r²SCAN+rVV10, against HSE06's band edges gives Ge_i in Mg4Se3S (R3m) a defect donor level below the conduction band edge of 1.50 eV, a defect acceptor level above the valence band edge of 3.14 eV and a distance of the deepest charge transition level from the closer band edge of 1.78 eV. r2SCAN gives InNiSe2 (Cc) an electronic DOS at the Fermi energy of 0.16 per eV per atom. r²SCAN with spin–orbit coupling gives electron carriers in Zn4TeSe2S (I-42m) an absolute Seebeck coefficient S(T = 300 K) at doping level N = 1e+18 cm⁻³ of -243 μV/K, an absolute Seebeck coefficient S(T = 300 K) at doping level N = 1e+19 cm⁻³ of -87 μV/K and an absolute Seebeck coefficient S(T = 300 K) at doping level N = 1e+20 cm⁻³ of -24 μV/K. r2SCAN gives Sr2Ag3Al (Cm) an unscreened plasma frequency of 3.00 eV, a root mean square (RMS) electron velocity on the Fermi surface of 3.76 ×10⁵ m/s, an interconnect figure of merit ρλ of 22.8 ×10⁻¹⁶ Ω m², a minimum unscreened plasma frequency of 2.39 eV, a maximum plasma frequency of 3.86 eV and a product of resistivity and electron mean free path along the most favourable axis of 15.8 ×10⁻¹⁶ Ω m². r2SCAN gives SnTi2 (P63/mmc) a vibrational free energy at 50 K of 34 meV/atom, a vibrational free energy at 100 K of 31 meV/atom, a vibrational free energy at 200 K of 15 meV/atom, a vibrational free energy at 298 K of -12 meV/atom, a vibrational free energy at 600 K of -137 meV/atom and a vibrational free energy at 1000 K of -361 meV/atom. r²SCAN+rVV10 predicts that a-Sb40Te35Ge25 (remark: a learned potential made the glass) has a density (d) of 5.806 g cm⁻³, an elastic modulus of 28.992 GPa, an average coordination number of 2.977, an average bond distance of 2.771 Å and an energy of formation ΔEf of 0.081 eV atom⁻¹. r²SCAN+rVV10 predicts that Sr3Pt3Bi4 (I-43d) has a bulk modulus B of 63 GPa. r²SCAN+U predicts that NiSnB2O6 (R-3) has a ΔG_OH* of 2.07 eV, an overpotential for water oxidation to O₂ of 0.92 V, a free energy change from *OH to *O of 2.15 eV and an absolute deviation of the OH* → O* reaction free energy from 1.6 eV of 0.55 eV.